Simulation summary

Crystal	Space group	Method	Result
orthorhombic InAl4AsP4	Imm2	PET-OMat-S (machine-learned potential)	volume of the conventional unit cell 446.6 Å³; number of atoms in the cell 20; volume per atom 22.33 Å³
orthorhombic Ag2PbTe3	Imm2	PBEsol	cell volume V 400.6 Å³; number of formula units Z 2
trigonal Co2ZnGe2	P-3m1	r²SCAN	volume of the conventional unit cell 66.01 Å³; number of atoms in the cell 5
monoclinic HfTiSe4	C2/m	PBE+D3(BJ)	conventional cell volume (12 atoms) 268.7 Å³
monoclinic HfTi3TaN5	Cm	r²SCAN	unit cell volume (20 atoms) 204.2 Å³
Co	P6/mmm	r²SCAN	unit cell volume 32.44 Å³; number of atoms in the cell 3
monoclinic Hf2Ni7	C2/m	r²SCAN	conventional cell volume 223.7 Å³; number of atoms in the cell 18; volume per atom 12.43 Å³
triclinic Li2IrBr2Cl4	P-1	optPBE-vdW	conventional cell volume 204.3 Å³; number of atoms in the cell 9
monoclinic SrZrGeO5	C2/c	r2SCAN+rVV10	unit cell volume 446.7 Å³; number of atoms in the cell 32
tetragonal RbIn4I5	I4/m	LDA	unit-cell volume (Z = 2) 787.5 Å³
cubic Mn2CoAl	F-43m	r²SCAN	unit cell volume (16 atoms) 198.9 Å³
Nb2WSi6	C222	HSEsol	cell volume (Z = 2) 248.7 Å³
NaScSe2	R-3m	r2SCAN+rVV10	unit-cell volume (hexagonal axes, Z = 3) 271.3 Å³; volume per atom 22.61 Å³
Y12Co6Pt	Im-3	r²SCAN	conventional cell volume 884.3 Å³; number of atoms in the cell 38; volume per atom 23.27 Å³
rhombohedral AlB4N4P	R3m	PET-MAD-S 1.6 (machine-learned potential)	volume of the unit cell (hexagonal axes) 236.0 Å³; number of formula units Z 3; volume per atom 7.867 Å³
tetragonal BaGa2	P4/nmm	PET-OMAD-S (machine-learned potential)	conventional cell volume 160.8 Å³; number of atoms in the cell 6
triclinic ScSiBi4	P-1	r2SCAN+rVV10	unit cell volume (72 atoms) 2061 Å³
monoclinic RbTlSnTe2	C2/m	r2SCAN+rVV10	cell volume V (20 atoms) 788.2 Å³
tetragonal SrPb4Se5	I4/m	r2SCAN+rVV10	cell volume V (Z = 2) 585.8 Å³; volume per atom 29.29 Å³
orthorhombic ReHg7P16	Amm2	r2SCAN+rVV10	cell volume V 1004 Å³; number of atoms in the cell 48; volume per atom 20.91 Å³
hexagonal YIrP	P63/mmc	PBE	unit-cell volume 114.4 Å³; number of atoms in the cell 6
orthorhombic Tb2Rh3Sn5	Ibam	PBEsol	volume of the conventional unit cell (40 atoms) 846.0 Å³
LiLuRhSb	Imm2	PBEsol	unit-cell volume 136.3 Å³; number of atoms in the cell 8
tetragonal Li4Zn3Ga	P-4m2	r²SCAN	unit cell volume (8 atoms) 113.5 Å³; volume per atom 14.19 Å³